Computed values

According to rMS-RPBEl, antimony substituting for tantalum (site 4 of 4) in a sheet of Ta4WSe10 (1 in 8) has an electronic density of states near the Fermi level (within about 0.4 eV) of 0.423 states/eV per atom.

According to HLE17, Hg substituting for Ga in L12 Fe3Ga in Pm-3m (25% Hg) has an electronic density of states near the Fermi level (within about 0.4 eV) of 0.665 states/eV per atom, a spin polarization near the Fermi level of -57.11 %, a total spin moment per cell of 30.54 Bohr magnetons and a maximum site-projected spin moment of 2.643 Bohr magnetons.

At the r²SCAN+rVV10 level, a neutral palladium antisite on the iron site in Fe2RhPd in P4/mmm, tetragonal (32-atom cell) shows an electronic density of states near the Fermi level (within about 0.4 eV) of 0.616 states/eV per atom, a spin polarization near the Fermi level of 1.87 %, a total spin moment per cell of 3.516 Bohr magnetons and a maximum site-projected spin moment of 3.428 Bohr magnetons.

According to vdW-DF2, CsNpAgS3 in Cmcm, orthorhombic has an electronic density of states near the Fermi level (within about 0.4 eV) of 0.578 states/eV per atom, a spin polarization near the Fermi level of 100 % and a maximum site-projected spin moment of 3.196 Bohr magnetons.